NiSbTe (P21/c, no. 14) | r2SCAN | absorption cross section per unit volume of a small sphere in water from 400 to 700 nm: 13 μm²/μm³ | absorption cross section per unit volume of a small sphere in water from 700 to 1350 nm: 5.2 μm²/μm³
Mo12NiAl3 (Pmmm, no. 47) | r2SCAN | ΔH_f: -0.2 eV atom⁻¹
TmAlSi (Cmcm, no. 63), (110) surface | r2SCAN | surface energy σ: 1.4 J/m²
LiTlNpCl5 (C2/c, no. 15) | r2SCAN+rVV10 | average volume per atom: 29 Å3/atom
V6MnNi (Pm-3) | r2SCAN | interband ε_2 at 0.5 eV: 96 | interband ε_2 at 0.75 eV: 78 | interband ε_2 at 1 eV: 61 | interband ε_2 at 1.25 eV: 54 | interband ε_2 at 1.5 eV: 56 | interband ε_2 at 2 eV: 34
Lu5Rh3 (P63/mcm) | r2SCAN | ρ × λ (worst axis): 29.0 ×10⁻¹⁶ Ω m² | degree of spin polarization of the current: -16 %
AgRuF6 (R-3) | r2SCAN | hull distance: 0.0 meV atom⁻¹ | cohesive energy E_c: 3.65 eV atom⁻¹ | density: 4.57 g/cc
Mn2PdO6 (P-31m) | r2SCAN+U+rVV10 | Neel temperature: 54 K | mean-field critical temperature: 78 K | T_CW: -42 K | magnon bandwidth: 15 meV | maximum magnon propagation speed: 5.7 km/s | magnon velocity (minimum): 1.2 km/s
LaAgTe2 (P21/c), no spin | r2SCAN+rVV10 | density: 7.01 g/cc | cohesive energy E_c: 4.33 eV atom⁻¹
AgZnAl14 (Amm2, no. 38) | r2SCAN | mean atoms-in-molecules (AIM) basin volume for Ag: 21.2 Å³ | mean atoms-in-molecules (AIM) basin volume for Zn: 16.8 Å³ | mean atoms-in-molecules (AIM) basin volume for Al: 15.6 Å³
Hf3Pd4Bi2Sb2 (I-42m, no. 121) | r2SCAN | energy separation between the two highest valence bands: 0.00 eV
LiEuBO3 (C2/m, no. 12) | r2SCAN | μ_0M_s: 1.25 T | spin polarisation at the Fermi level: 100 %
BaNiSn2 (R-3m, no. 166) | r2SCAN | average volume per atom: 27 Å3/atom
In3Se2S2 (C2/m, no. 12) | PBEsol with the coupling to phonons | Sommerfeld coefficient: 4.28 mJ/(mol K²)
PdTi2S6 (P-1, no. 2), at a temperature of 600 K | r2SCAN+rVV10 | median group velocity of heat-carrying phonons along the direction of lowest thermal conductivity: 1.4 km/s | median phonon lifetime (heat-carrying modes, minimum-κ direction): 19 ps
IrO2 (Pa-3) | vdW-DF3-opt2 | near-Fermi-level density of states (DOS, window half-width ≈ 0.4 eV): 0.629 states/eV per atom
a-AlHfO (atomic ratio Al:Hf:O = 25:12.5:62.5), Co substituting for Hf, averaged over sites | HSE06 (remark: this method failed its lab check; a learned potential made the glass; the carrier often lies away from the defect) | donor level (0/1+) above E_v: 1.05 eV | donor ionization energy (0/1+): 4.68 eV | transition level (1-/1+) above E_v: 1.04 eV | transition level (1-/1+) below E_c: 4.69 eV
Ca4Bi6O13 (Amm2, no. 38) | r2SCAN | ⟨q_Bader⟩(Ca): 1.59 e | ⟨q_Bader⟩(Bi): 1.78 e | ⟨q_Bader⟩(O): -1.31 e
Tb3CuSnSe7 (P63) | r2SCAN | energy separation between the two highest valence bands: 0.00 eV
Ho3Pd2Ga9 (Immm, no. 71) | r2SCAN | ρ × λ (worst axis): 45.5 ×10⁻¹⁶ Ω m²
LiInS2 (Pna21) | r2SCAN | bulk modulus B: 40 GPa
SrCu2P (I-4m2, no. 119) | SCAN+rVV10 | near-Fermi-level density of states (DOS, window half-width ≈ 0.2 eV): 0.458 states/eV per atom | mean magnitude of the group velocity on the Fermi surface: 4.054 10⁵ m/s
bridgmanite (MgSiO3) (Pnma, no. 62), (120) surface | r2SCAN | surface IP: 7.4 eV
Sb2O5 (Cmmm, no. 65) | r2SCAN | density of states effective mass for electrons: 0.18 mₑ | effective DOS N_c (T = 300 K): 1.9e+18 cm^-3 | CB1–CB2 separation: 3.58 eV | effective hole mass: 2.2 mₑ | valence-band density-of-states effective mass: 4.9 mₑ | valence band effective density of states N_v at room temperature: 2.7e+20 cm^-3
YNiRuGa2 (I-4m2, no. 119) | r2SCAN | ⟨q_Bader⟩(Y): 1.78 e | ⟨q_Bader⟩(Ni): -0.46 e | ⟨q_Bader⟩(Ru): -0.87 e | ⟨q_Bader⟩(Ga): -0.23 e
HfZrTa2Ge2 (I4mm, no. 107) | r2SCAN | bulk modulus B: 164 GPa
FeCoAlSi (F-43m, no. 216) | r2SCAN + SOC | magnetic anisotropy constant K: 0.16 MJ/m³ | MAE: 0.042 meV per magnetic atom
TlSbP2Se6 (P21, no. 4) | r2SCAN+rVV10 | bulk modulus B: 21 GPa
Rh2Si (Pnma, no. 62), (001) surface, 11.1 Å thin film | HSEsol | WF: 4.8 eV
ZrCo3B2 (R-3m, no. 166) | r2SCAN | ⟨q_Bader⟩(Zr): 1.68 e | ⟨q_Bader⟩(Co): -0.26 e | ⟨q_Bader⟩(B): -0.45 e
Ca4ScGa2AlO10 (P21/c, no. 14), (001) surface | PBEsol | surface energy σ: 1.2 J/m²
K2S (Fm-3m) | r2SCAN+rVV10 | magnetic moment per atom: 0.0 μ_B/atom